Simulation summary

[ensemble Monte Carlo (on r2SCAN's valleys corrected by HSE06)] AlCuSSe in I2_12_12_1, No. 24: v_drift (electrons, F = 100 kV/cm) = 1.33 10⁷ cm/s